Calculated properties

Within r2SCAN+U+rVV10, NaCaCrCl6 in P-31c is found to have an EFG V_zz (Cl) of 11.5 ×10²¹ V/m², an EFG asymmetry parameter η at the Cl site of 0.53, a magnitude of e²qQ/h at the Cl site of 22.8 MHz and a highest pure quadrupole resonance frequency of chlorine of 11.9 MHz.

Within DFT (r2SCAN), YNi2GeSi in I4mm is found to have an EFG V_zz (Y) of -0.71 ×10²¹ V/m², an EFG asymmetry parameter η at the Y site of 0.00, an EFG V_zz (Ni) of -0.43 ×10²¹ V/m², an EFG asymmetry parameter η at the Ni site of 0.97, a magnitude of e²qQ/h at the Ni site of 1.69 MHz and a highest pure quadrupole resonance frequency of nickel of 0.970 MHz.

Within DFT (r2SCAN), Sr2Ag(PO4)2 in C2/m is found to have an EFG V_zz (Ag) of 5.40 ×10²¹ V/m², an EFG asymmetry parameter η at the Ag site of 0.76, an EFG V_zz (Sr) of 5.55 ×10²¹ V/m², an EFG asymmetry parameter η at the Sr site of 0.80, a magnitude of e²qQ/h at the Sr site of 40.9 MHz and a highest pure quadrupole resonance frequency of strontium of 6.46 MHz.

Within DFT (r2SCAN), Ti4W2C3P3 in C2/c is found to have an EFG V_zz (W) of 5.46 ×10²¹ V/m² and an EFG asymmetry parameter η at the W site of 0.67.

Within r2SCAN+U, Cs4RbNp3O12 in I4/mmm is found to have an EFG V_zz (Cs) of 10.2 ×10²¹ V/m², an EFG asymmetry parameter η at the Cs site of 0.09, a magnitude of e²qQ/h at the Cs site of 0.848 MHz, a highest pure quadrupole resonance frequency of cesium of 0.182 MHz, an EFG V_zz (Rb) of -0.30 ×10²¹ V/m² and an EFG asymmetry parameter η at the Rb site of 0.00.

LiMgPb2 in P4/mmm was studied in DFT (r2SCAN), where its EFG V_zz (Li) equals 0.00 ×10²¹ V/m², its EFG V_zz (Mg) equals -0.04 ×10²¹ V/m², its EFG asymmetry parameter η at the Mg site equals 0.51, its magnitude of e²qQ/h at the Mg site equals 0.205 MHz, its highest pure quadrupole resonance frequency of magnesium equals 0.059 MHz and its EFG V_zz (Pb) equals -1.89 ×10²¹ V/m².

Within DFT (r2SCAN), Y2MgZrO6 in P21/c is found to have an EFG V_zz (Y) of -9.15 ×10²¹ V/m², an EFG asymmetry parameter η at the Y site of 0.85, an EFG V_zz (Mg) of 0.97 ×10²¹ V/m², an EFG asymmetry parameter η at the Mg site of 0.22, a magnitude of e²qQ/h at the Mg site of 4.67 MHz and a highest pure quadrupole resonance frequency of magnesium of 1.39 MHz.

Within r2SCAN+rVV10, C9H8BrN3O in P-1 is found to have an EFG V_zz (O) of -18.1 ×10²¹ V/m², an EFG asymmetry parameter η at the O site of 0.27, a magnitude of e²qQ/h at the O site of 11.2 MHz, a highest pure quadrupole resonance frequency of oxygen of 3.32 MHz, an EFG V_zz (Br) of 73.9 ×10²¹ V/m² and an EFG asymmetry parameter η at the Br site of 0.11.

Within DFT (r2SCAN), Mn2Ni3Ga in P-3m1 is found to have an EFG V_zz (Mn) of -0.05 ×10²¹ V/m², an EFG asymmetry parameter η at the Mn site of 0.00, a magnitude of e²qQ/h at the Mn site of 0.383 MHz, a highest pure quadrupole resonance frequency of manganese of 0.115 MHz, an EFG V_zz (Ga) of 0.78 ×10²¹ V/m² and an EFG asymmetry parameter η at the Ga site of 0.00.

Within r2SCAN+rVV10, C2H5O6P in P21/c is found to have an EFG V_zz (P) of -3.03 ×10²¹ V/m² and an EFG asymmetry parameter η at the P site of 0.80.

Ca2(SO4)(OH)2 in C2/c was studied in DFT (r2SCAN), where its EFG V_zz (Ca) equals -3.88 ×10²¹ V/m², its EFG asymmetry parameter η at the Ca site equals 0.41, its magnitude of e²qQ/h at the Ca site equals 3.83 MHz, its highest pure quadrupole resonance frequency of calcium equals 0.806 MHz, its EFG V_zz (H) equals 4.27 ×10²¹ V/m² and its EFG asymmetry parameter η at the H site equals 0.02.

Within DFT (r2SCAN), MnNi2Pt in P4/mmm is found to have an EFG V_zz (Mn) of 1.42 ×10²¹ V/m², an EFG asymmetry parameter η at the Mn site of 0.00, a magnitude of e²qQ/h at the Mn site of 11.4 MHz, a highest pure quadrupole resonance frequency of manganese of 3.41 MHz, an EFG V_zz (Ni) of -1.97 ×10²¹ V/m² and an EFG asymmetry parameter η at the Ni site of 0.40.